Formula & Symmetry & Case & Functional & Result \\
\hline
P63/mmc Cr2AlC(0001) on Pnma Ca2Ge(011) & - & - & r2SCAN+rVV10 & minimum interfacial distance 2.48 Å; interface dipole 2.21 eV \\
Ho3Cu3Sb4 & I-43d & at a temperature of 300 K & r2SCAN & phonon frequency below which 50% of the heat is carried 34 cm^-1; phonon frequency below which 90% of the heat is carried 108 cm^-1 \\
alpha-La2W2O9 & - & Nb_W, 2i position, fractional coordinates 0.34, 0.35, 0.8 & HSE06 & (+/0) CTL above the VBM 0.77 eV; (+/0) CTL below the CBM 3.72 eV; (0/−) CTL above the VBM 0.92 eV; (0/−) CTL below the CBM 3.56 eV \\
CsTcF5 & Pmc2_1 & - & r2SCAN & volume per atom 18.6 Å³ per atom \\
Ca2AgIn & P4/mmm & - & r2SCAN & real dielectric function ε_1(633 nm) -4.4; imaginary part of the relative permittivity at 633 nm 7.8 \\
MgH2Se2O8 & P2_1/c & - & r2SCAN & Pugh's ratio B/G 1.49; longitudinal sound velocity 4.46 km s⁻¹; transverse wave speed c_T 2.66 km s⁻¹; average sound speed v_avg 2.94 km s⁻¹; Θ_D 379 K; lower limit of lattice thermal conductivity 1.0 W/mK \\
Y2CrRuO7 & Imma & - & r2SCAN+U & number of 2p electrons per oxygen atom in filled states 4.9; oxygen 2p band centre (filled states only, Fermi level at zero) -3.82 eV \\
LaBi3Se6 & P2_1/m & - & r2SCAN+rVV10 & main component V_zz of the EFG tensor at La -3.73 ×10²¹ V/m²; EFG asymmetry parameter η at the La site 0.45; La NQCC (absolute value) 18.6 MHz; maximum lanthanum nuclear quadrupole resonance (NQR) frequency 3.89 MHz \\